Calculations on TiHfAg₂O₅ [I4/mmm] with r²SCAN yield a conventional cell volume of 480.6 Å³ and a number of atoms in the cell of 36. Calculations on Ti3Cu [P4/mmm] with r²SCAN yield a cell volume (Z = 1) of 62.72 Å³. With r2SCAN+rVV10, we obtain for BiSc3S6 [P21/m] a cell volume (Z = 2) of 415.0 Å³. With r2SCAN+rVV10, we obtain for Co₂Fe₃Y [P6/mmm] a unit cell volume (6 atoms) of 86.16 Å³. Calculations on BeWO4 [Pm-3n] with r²SCAN yield a unit cell volume (Z = 6) of 840.6 Å³. Calculations on Mn2CrB6 [P6/mmm] with PBEsol yield a unit cell volume of 66.29 Å³ and a number of atoms in the cell of 9. With rVV10, we obtain for Bi₃SbSe₆ [Pm] a cell volume of 295.8 Å³ and a number of formula units Z of 1. With PBEsol, we obtain for Mg2Rh4GaSi [P4/mmm] a unit cell volume of 107.2 Å³ and a number of atoms in the cell of 8. Calculations on Li₆SbPTe₈ [Amm2] with PBE yield a volume of the unit cell of 936.7 Å³ and a number of atoms in the cell of 32. With vdW-DF3-opt2, we obtain for CdGdCsSe₃ [Cmcm] a volume of the conventional unit cell of 748.6 Å³, a number of formula units Z of 4 and a volume per atom of 31.19 Å³. Calculations on PtRh₆Cr [P4/mmm] with MS-PBEl yield a volume of the conventional unit cell of 109.4 Å³, a number of atoms in the cell of 8 and a volume per atom of 13.68 Å³. With r²SCAN, we obtain for Pd12Cu6Au [R-3] a unit cell volume (hexagonal axes) of 802.6 Å³ and a number of formula units Z of 3. With LDA, we obtain for rock-salt cobaltous oxide a unit cell volume of 66.88 Å³ and a number of atoms in the cell of 8. With HSE06, we obtain for V₃C [Pnma] a conventional cell volume (16 atoms) of 170.8 Å³. With SevenNet-0 (machine-learned potential), we obtain for MnAg₂LuO₄ [C2/m] a cell volume of 231.0 Å³, a number of atoms in the cell of 16 and a volume per atom of 14.43 Å³. With LDA, we obtain for GaGeSbTe₄ [I4̄m2] a unit-cell volume (14 atoms) of 391.2 Å³. Calculations on Pb2SeS [C2/m] with PBEsol yield a volume of the unit cell of 216.4 Å³, a number of formula units Z of 2 and a volume per atom of 27.05 Å³. With r2SCAN+rVV10, we obtain for PtPdBa₄Cl₂ [P2/m] a volume of the unit cell of 270.5 Å³, a number of formula units Z of 1 and a volume per atom of 33.81 Å³. Calculations on SnAlAgSe₄ [I4̄] with r2SCAN+rVV10 yield a volume of the unit cell of 373.8 Å³ and a number of atoms in the cell of 14. With EAM (force field), we obtain for Cu₃Pt₄ [R3] a unit cell volume (hexagonal axes, 21 atoms) of 275.9 Å³. With r²SCAN, we obtain for Be₂Sn₂PbTe₅ [I4mm] a volume of the unit cell of 575.0 Å³ and a number of formula units Z of 2. With r2SCAN+D4, we obtain for C₂NS₂ [P2/c] a unit cell volume (20 atoms) of 344.6 Å³. With PBE, we obtain for SnTi₂Ba₃O₉ [Cmmm] a unit-cell volume (30 atoms) of 406.9 Å³ and a volume per atom of 13.56 Å³. Calculations on Gd3Ni2 [Pnma] with PBE yield a unit cell volume (20 atoms) of 472.8 Å³. With r2SCAN+D4, we obtain for Lu(OH)₃·H₂O [P1] a unit cell volume (Z = 1) of 83.80 Å³. Calculations on MgCsAs [P4/nmm] with r2SCAN+rVV10 yield a unit cell volume of 181.3 Å³ and a number of formula units Z of 2. Calculations on ZnCu₄Sc [F4̄3m] with r2SCAN+rVV10 yield a cell volume V of 320.3 Å³, a number of atoms in the cell of 24 and a volume per atom of 13.35 Å³. With SevenNet-l3i5 (machine-learned potential), we obtain for ordered PdGe₀.₅Si₀.₅ [Pmn2₁] a cell volume V (8 atoms) of 127.5 Å³. With HISS, we obtain for ZnNiRhSc [F4̄3m] a unit cell volume of 225.4 Å³ and a number of atoms in the cell of 16. With r²SCAN, we obtain for WAgSbO₆ [P3̄1c] a unit cell volume of 242.8 Å³ and a number of atoms in the cell of 18. Calculations on Ru₂AlB₂ [P4/mbm] with AM05 yield a conventional cell volume (10 atoms) of 101.0 Å³. With r²SCAN, we obtain for Sc5Sb4Se [I4/m] a volume of the conventional unit cell of 488.8 Å³ and a number of atoms in the cell of 20.